At the DFT-r2SCAN level, Y₂Pd₂Pt₄P in I4/mmm shows a hyperbolic window width of 0.00 eV and a mean imaginary part of the interband dielectric function from 800 to 2500 nm of 33.

At the strained cells' levels (r²SCAN, without spin-orbit coupling) level, SrMg₂P₂ in P3̄m1 shows an electron DP constant of 3.3 eV.